With r2SCAN, we obtain for rhombohedral La2ScMoO6 (space group R-3) a largest atomic magnetic moment of 1.56 μ_B, a spontaneous magnetization of 0.00 T and an energetic preference for ferromagnetism over the lowest-lying alternative ordering of -14.6 meV per magnetic atom.

With r2SCAN+rVV10, we obtain for trigonal Rb2In3Br9 (space group P-3m1) a density of 4.52 g/cm³, a decomposition energy ΔEd (compound minus competing phases) of 41 meV/atom and a cohesive energy per atom of 2.89 eV atom⁻¹.